DFT results

cubic GeSi<sub>7</sub> in P-43m, cubic, light: 520, lifetime: 1, gap: HSE06, bands: semilocal, shift: 0.16
functional: HSE06, with r2SCAN's spin-orbit correction and a shift set by hand
remark: with an input set by hand
calculated band gap E<sub>g</sub> in the photovoltaic cell: 1.09 eV